Calculated properties

We ran DFT (r2SCAN) on Zr2Ni3Rh3 (Pmmm, orthorhombic) and found that its site-resolved magnetic moment (Zr) is -0.09 μB.